First-principles data

CuAu-ordered CuInS₂ (P4̄m2, #115) (+1% biaxial strain in the (001) plane, other dimensions held) was studied in DFT-HSE06, where its min. optical phonon freq. at Γ (imag. as negative) equals 69.49 cm⁻¹.

Within r²SCAN+rVV10, half-Heusler MgPdSb is found to have a shear elastic modulus of 34 GPa and a Young's modulus of 92 GPa.

the SrZn₃ (100) surface (C2/m, #12) (15.2 Å film) was studied in DFT-HSE06 (remark: doubtful: it includes the strain energy of another functional's geometry), where its surface energy σ equals 0.72 J/m^2.

Within DFT-r2SCAN, the 99Ru Mössbauer spectrum of SrCaRu₂O₆ (Pmc2₁, #26) is found to have a Ru isomer shift δ (vs. Ru metal) of -0.32 mm/s, a Ru quadrupole coupling constant of -0.08 mm/s, a zz component of the Ru electric-field-gradient tensor in its principal axis system of -1.05 ×10²¹ V/m² and an asymmetry parameter of the electric field gradient at Ru of 0.49.

Within HSE12, IrPdCo₂Si₂ (P4mm, #99) (remark: doubtful: it relaxed to a cell whose proportions differ from the given one's by over 8%) is found to have a computed band gap of 0.00 eV.

Within DFT-r2SCAN, Ca₂CuGe (P2₁/m, #11) is found to have a net magnetization of 0.026 T and a spin polarization at EF of 8 %.

RbCe2SbS8 (Cm) was studied in r²SCAN+rVV10, where its E_above_hull equals 4 meV/atom, its cohesive energy (E_coh) equals 4.43 eV/atom, its D_calc equals 3.98 g/cc and its formation enthalpy with spin-orbit coupling equals -1.356 eV/atom.

Within DFT-r2SCAN, brizziite (NaSbO₃) is found to have a net magnetic moment μ of 0.00 μ_B/atom.

Within DFT-r2SCAN, Y₂PtIn₈ (P4/mmm, #123) is found to have a perceptual lightness L* of 85, an a* of 0.00, a colour coordinate b* of 0.00 and a CIELAB chroma C* of 0.00.

BaLaNi2 (Amm2) was studied in DFT-r2SCAN, where its 3d-projected electron count per Ni site in the occupied bands equals 9.0 and its band center ε_3d − EF of occupied Ni states equals -1.72 eV.

SrCuAs (I41md) was studied in DFT-r2SCAN, where its atomic volume equals 22.4 A^3/atom.

Within r²SCAN+rVV10, non-crystalline In–Ga–Zn–O (16.9 at.% In, 13.6 at.% Ga, 11.9 at.% Zn and 57.6 at.% O) (remark: a learned potential made the glass) is found to have a harmonic vibrational heat capacity per unit mass at 500 K of 0.492 J/g·K and a harmonic vibrational heat capacity per unit mass at 600 K of 0.507 J/g·K.

BaAg₂In₂ (I4/mmm, #139) was studied in DFT-r2SCAN, where its formation energy equals -0.34 eV/atom.

the InSiS₃ (101̄3) surface (P3̄1m, #162) (terminated by S over S, a half layer of Si, S, In, S and S, from the bulk band edges) was studied in r²SCAN+rVV10, where its surface ionisation energy equals 6.33 eV.

CsGaBr₄ (Pnma, #62) was studied in r²SCAN+rVV10, where its centre of gravity of the occupied Br 4p states with respect to the top of the valence band equals -1.09 eV.

Within DFT-r2SCAN, the NbNi₄ (105) surface (Imma, #74) (no spin) is found to have a vacuum work function of 4.94 eV.

CaAl₂C₂ (P3̄m1, #164) was studied in DFT-r2SCAN, where its wavenumber of the most intense infrared band equals 596 cm⁻¹, its intensity of the strongest infrared line equals 4201 km/mol, its total infrared intensity equals 6784 km/mol and its highest polar longitudinal optical phonon frequency equals 757 cm⁻¹.

Within r²SCAN+rVV10, Sn2IrO6 (Pmn21) (remark: the magnetic order is undecided) is found to have a net magnetic moment μ of 0.02 μ_B/atom.

BaZn₂F₆ (C2/m, #12) was studied in DFT-r2SCAN, where its computed Eg (direct) equals 5.40 eV.

Within DFT-PBEsol, Lu₄N₃ (I4/mmm, #139) is found to have a density of electronic states g(E) within roughly 0.2 eV on either side of the Fermi level of 0.278 states/eV per atom, a G_VRH of 114.4 GPa, a polycrystalline Young's modulus (Hill) of 273.3 GPa, an elastic stiffness coefficient c11 of 317.1 GPa, an elastic stiffness coefficient c12 of 66.98 GPa and an elastic stiffness coefficient c13 of 67.48 GPa.

TiV₃O₈ (Cc, #9) was studied in r²SCAN+U and HSE06, where its electronic part of the relative permittivity (εel) equals 5.33, its ε0 − ε∞ equals 13.3, its n equals 2.31, its birefringence magnitude equals 0.095, its below-bandgap Fresnel reflectance equals 0.156 and its electronic polarisability equals 19.6 Å³ per formula unit.

Within DFT-r2SCAN, YScGeSe (R3m, #160) is found to have an average interband contribution to Im(ε) in the 800–2500 nm range of 14.

Hg₂AlSbCl₄ (Pbcn, #60) was studied in r²SCAN+rVV10, where its centre of gravity of the occupied Sb 5p states with respect to the top of the valence band equals -1.45 eV, its 3p-projected electron count per Cl site in the occupied bands equals 5.5 and its centre of gravity of the occupied Cl 3p states with respect to the top of the valence band equals -2.32 eV.

Within DFT-r2SCAN, Nb₅ZnSb₂ (I4/mcm, #140) is found to have a zz component of the Zn electric-field-gradient tensor in its principal axis system of 1.06 ×10²¹ V/m², an asymmetry parameter of the electric field gradient at Zn of 0.00, a magnitude of CQ(Zn) of 3.14 MHz, a highest Zn NQR frequency of 0.942 MHz, a zz component of the Sb electric-field-gradient tensor in its principal axis system of 13.5 ×10²¹ V/m² and an asymmetry parameter of the electric field gradient at Sb of 0.31.